MACE-MPA-0 (machine-learned potential) gives GaVAg₂O₄ (space group C2/m, No. 12) a cell volume V (Z = 2) of 204.4 Å³ and a volume per atom of 12.78 Å³. r²SCAN+U predicts that Y₃VO₈H₃ (space group P2₁/m, No. 11) has a cell volume V of 324.9 Å³, a number of atoms in the cell of 30 and a volume per atom of 10.83 Å³. PBE+D3(BJ) gives potassium sulfide (space group Fm3̄m, No. 225) a cell volume V (Z = 4) of 400.0 Å³. HISS gives TaVC (space group Cm) a cell volume V (Z = 6) of 217.9 Å³. r2SCAN meta-GGA predicts that Hg4Zr11N10 (space group R-3m) has a cell volume V (hexagonal axes, 75 atoms) of 1059 Å³ and a volume per atom of 14.12 Å³. r2SCAN meta-GGA predicts that Co₉Ti₂Y (space group R3̄m, No. 166) has a cell volume V (hexagonal axes, 36 atoms) of 467.3 Å³. MACE-MPA-0 (machine-learned potential) predicts that Ta₂Mg₂O₇ (space group C2/m, No. 12) has a cell volume V of 309.3 Å³ and a number of atoms in the cell of 22. r2SCAN meta-GGA predicts that ScPd (space group Pm-3m) has a cell volume V of 35.90 Å³, a number of formula units Z of 1 and a volume per atom of 17.95 Å³. MACE-MPA-0 (machine-learned potential) gives W₃Ta (space group Ama2, No. 40) a cell volume V (Z = 4) of 266.9 Å³ and a volume per atom of 16.68 Å³. r2SCAN meta-GGA predicts that Zn₃Au₂Nb (space group P4/mmm, No. 123) has a cell volume V (6 atoms) of 94.47 Å³. r2SCAN meta-GGA gives Al₃NiSiN₅ (space group P222₁, No. 17) a cell volume V of 410.0 Å³ and a number of atoms in the cell of 40. r²SCAN+rVV10 predicts that MnCd₂ICl₅ (space group Cm, No. 8) has a cell volume V (18 atoms) of 476.7 Å³. DFT (PBE) gives Lu4ON3 (space group Pm-3m) a cell volume V of 106.5 Å³ and a number of atoms in the cell of 8. r2SCAN meta-GGA gives RbCs₃TeHI (space group I4mm, No. 107) a cell volume V (Z = 2) of 651.7 Å³. HSE06 hybrid DFT predicts that SnZn₃Cu₂Ni₂ (space group R3̄m, No. 166) has a cell volume V (hexagonal axes) of 319.0 Å³, a number of atoms in the cell of 24 and a volume per atom of 13.29 Å³. r2SCAN meta-GGA gives ZnV₄GeC₂ (space group P6̄m2, No. 187) a cell volume V of 94.49 Å³ and a number of formula units Z of 1.